Simulation summary

crystal, symmetry, theory, remark, largest imaginary phonon frequency [cm-1], high-frequency edge of the phonon DOS [cm-1], maximum longitudinal phonon frequency at the Gamma point [cm-1]
NaV2O5, Pmn21, r2SCAN+U, has imaginary modes, -50, 1058, 1056